Within r2SCAN meta-GGA, Pb2CdUO8 in Pmmm (remark: no self-trapped carrier was found) is found to have an electron self-trapping energy of 0.00 eV.